{"formula": "Nb2NiOs5", "sg": "I4/mmm", "xc": "r²SCAN", "cell volume per atom [Å^3/atom]": 14.5}
{"formula": "tetragonal TlAgF4 (thallium silver fluoride)", "sg": "I41/amd, tetragonal", "xc": "r²SCAN", "formation energy from the elements [eV/atom]": -1.72}
{"formula": "Sr4Al6O13", "sg": "I-43m", "xc": "r2SCAN+rVV10", "total magnetic moment per atom [μB/atom]": 0.00}
{"formula": "Al2TaNbO8", "sg": "I-4", "xc": "GGA-PBE", "average electron effective mass [m0]": 3.03}
{"formula": "tetragonal Rb2MgSiS4", "sg": "I-4, tetragonal", "xc": "r2SCAN+rVV10", "formation energy from the elements [eV/atom]": -1.36}
{"formula": "tetragonal BaBe4NiN4 (barium beryllium nickel nitride)", "sg": "P4/mcc, tetragonal", "xc": "a learned potential, which relaxed it where DFT didn't", "V (MLIP-relaxed) [Å^3/atom]": 13.40, "formation energy (MLIP relaxation, no DFT) [eV/atom]": -0.817, "energy relative to competing phases after MLIP-only relaxation [meV per atom]": 162}
{"formula": "rhombohedral Sb2SeTe2", "sg": "R3m, rhombohedral", "case": "freestanding sheet, 1 layer", "xc": "r2SCAN+D4", "energy of cleavage [J m⁻²]": 0.29}
{"formula": "MgIn2O2Cl4", "sg": "C2/m", "case": "(001) surface, against: CdTe", "xc": "HSE06, with the vacuum from r2SCAN+rVV10", "surface IP (HSE06) [eV]": 8.93, "surface HSE06 electron affinity [eV]": 4.26}